Computed values

Task: estimate the DFT (r2SCAN) result for dizirconium silicide (I4/mcm).
Answer: work of adhesion to sapphire(0001) by r2SCAN 1.83 J/m²